Simulation summary

According to r2SCAN, glassy W-N-Mo (39 at.% N and 5 at.% Mo, balance W) (remark: a learned potential made the glass; not converged) has a Seebeck coefficient α (T = 300 K) of -0.2 μV K⁻¹.